Simulation summary

| formula | space group | system | theory | result |
|---|---|---|---|---|
| Li₂MgGeTe₄(100) | I4̄ | - | DFT-r2SCAN | surface ionization potential (IP) 5.53 eV |
| Sb₂S₆O₂₁(001) | P1̄ | O termination above O and S, from the bulk band edges | r2SCAN+rVV10 | surface ionization potential (IP) 9.16 eV |
| Cu₂AlBSe₄(101) | I4̄ | Se termination above B, Se and Al, from the bulk band edges | DFT-HSE06 | surface ionization potential (IP) 5.90 eV |
| Cs₂NaAl₃F₁₂(011̄2) | R3̄m | half a layer of F termination above F, from the bulk band edges | DFT-r2SCAN | surface ionization potential (IP) 9.17 eV |
| GaSe | - | Se-site S in a sheet, 1 in every 18 substituted | DFT-r2SCAN | ionization potential (IP) 6.07 eV |
| ZnAu₂F₈(011) | P2₁/c | F termination above F, Au, F and F, from the bulk band edges | DFT-r2SCAN | surface ionization potential (IP) 9.58 eV |
| Sc₂Se₃ | - | sheet, double layer, interlayer rotation 180°, Se over a subsurface Se site | N12-SX | ionization potential (IP) 6.79 eV |
| SrGeO₃(001) | P1̄ | 2 Sr termination above half a layer of O and O, from the bulk band edges | DFT-HSE06 | surface ionization potential (IP) 5.68 eV |